DFT results

Task: estimate the r²SCAN result for SrGaTeO6 [P-31c].
Answer: Ga 4s orbital occupancy per atom 0.5, normalized first moment of the occupied Ga 4s projected density of states about EF -5.41 eV, Ga 4p orbital occupancy per atom 0.7, normalized first moment of the occupied Ga 4p projected density of states about EF -3.36 eV, Te 5s orbital occupancy per atom 0.7 and normalized first moment of the occupied Te 5s projected density of states about EF -8.77 eV